Calculated properties

At the DFT (LDA) level, rock-salt InN (space group No. 225) shows a volume of the conventional unit cell (8 atoms) of 99.19 Å³.
According to PET-OMAD-S (machine-learned potential), A-type Lu2O3 has a conventional cell volume (5 atoms) of 61.57 Å³.
At the DFT-HSE06 level, PdIn (space group No. 221) shows a volume of the conventional unit cell (2 atoms) of 34.96 Å³.
According to SevenNet-l3i5 (machine-learned potential), InCuTiCl6 (space group P312) has a conventional cell volume of 246.0 Å³ and a number of formula units Z of 1.
At the GFN1-xTB (tight binding) level, W3MoS6Se2 (space group Imm2) shows a unit-cell volume (24 atoms) of 421.7 Å³.
According to DFT-r2SCAN, Si3B22C4 (space group Cm) has a volume of the unit cell of 464.6 Å³ and a number of atoms in the cell of 58.
According to PET-OMat-S (machine-learned potential), NiTa2O6 (space group Cmmm) (remark: not the ground state) has a unit cell volume (36 atoms) of 421.1 Å³.
At the PBE+D3(BJ) level, Al3P2As (space group No. 44) shows a unit cell volume (Z = 2) of 255.2 Å³.
At the DFT-PBEsol level, Hg2Mg3STe3Se (space group No. 6) shows a unit cell volume of 606.8 Å³ and a number of formula units Z of 2.
At the vdW-DF-cx level, WCrO6 (space group No. 38) shows a cell volume V of 214.4 Å³, a number of formula units Z of 2 and a volume per atom of 13.40 Å³.
At the DFT-PBEsol level, Ti3Sn2Sb2 (space group No. 12) shows a volume of the unit cell of 306.2 Å³ and a number of atoms in the cell of 14.
According to MACE-MPA-0 (machine-learned potential), TaNbCN (space group No. 31) has a volume of the unit cell of 88.01 Å³, a number of formula units Z of 2 and a volume per atom of 11.00 Å³.